Calculated properties

1. ZrGeF6 (P2/c): r2SCAN+rVV10 calculated least direct gap 4.88 eV
2. monoclinic magnesium iron tantalum oxide Mg2FeTaO6 (P2_1/m): DFT-HSE06 sizes of the largest moments within atomic spheres (Fe) 4.06 μB
3. Ca2Cu3Zn4 (Fmmm): DFT-r2SCAN volume 16.9 Å³/atom
4. ScIn2Al2N5 (R3m): DFT-HSE06 calculated band gap 1.88 eV